{"formula": "calcite calcium carbonate", "sg": "R3̄c, #167", "xc": "GGA-PBE", "cell volume V (hexagonal axes, Z = 6) [Å³]": 381.3}
{"formula": "LiMnNiSi", "sg": "F-43m", "xc": "r²SCAN", "volume of the conventional unit cell [Å³]": 188.2, "number of formula units Z": 4, "volume per atom [Å³]": 11.76}
{"formula": "LaRh", "sg": "Cmcm", "xc": "MS2", "unit cell volume (8 atoms) [Å³]": 183.6}
{"formula": "BiSr₂Li₃", "sg": "R3̄m, #166", "xc": "r²SCAN+rVV10", "unit cell volume (hexagonal axes) [Å³]": 534.2, "number of formula units Z": 3, "volume per atom [Å³]": 29.68}
{"formula": "RuAgNb", "sg": "P6₃/mmc, #194", "xc": "rVV10", "volume of the unit cell [Å³]": 101.3, "number of atoms in the cell": 6}
{"formula": "Ga₂NbTa₂", "sg": "P4/mbm, #127", "xc": "PET-OMat-S (machine-learned potential)", "unit cell volume (10 atoms) [Å³]": 168.6}
{"formula": "Po3Se4S2", "sg": "P1", "xc": "HSE06+D3(BJ)", "unit cell volume [Å³]": 237.4, "number of atoms in the cell": 9}
{"formula": "Pd₇Mn", "sg": "Fm3̄m, #225", "xc": "r²SCAN+rVV10", "conventional cell volume [Å³]": 471.7, "number of formula units Z": 4}
{"formula": "TiAlMoNi", "sg": "Cmm2", "xc": "MACE-MPA-0 (machine-learned potential)", "cell volume [Å³]": 336.7, "number of formula units Z": 6, "volume per atom [Å³]": 14.03}
{"formula": "C₁₈H₄F₁₀N₂O", "sg": "P1, #1", "xc": "r²SCAN+rVV10", "cell volume V (Z = 1) [Å³]": 385.0, "volume per atom [Å³]": 11.00}
{"formula": "BeK₂SiO₄", "sg": "I4̄, #82", "xc": "r²SCAN", "unit cell volume (16 atoms) [Å³]": 199.7}
{"formula": "Ti2CoCu", "sg": "P4mm", "xc": "AM05", "unit cell volume [Å³]": 53.12, "number of formula units Z": 1}
{"formula": "ordered Nb₀.₅Ta₀.₅W", "sg": "Immm, #71", "xc": "PET-OMat-S (machine-learned potential)", "unit cell volume (8 atoms) [Å³]": 136.6}
{"formula": "KFeO2", "sg": "Pbca", "xc": "GGA-PBE", "volume of the unit cell [Å³]": 1026, "number of atoms in the cell": 64}
{"formula": "Bi₂SiO₅ (bismuth metasilicate)", "sg": "C2/m, #12", "xc": "r²SCAN", "conventional cell volume (32 atoms) [Å³]": 431.4, "volume per atom [Å³]": 13.48}
{"formula": "IrRuSrAs₂", "sg": "I4̄m2, #119", "xc": "r²SCAN+SOC", "cell volume V (10 atoms) [Å³]": 201.6, "volume per atom [Å³]": 20.16}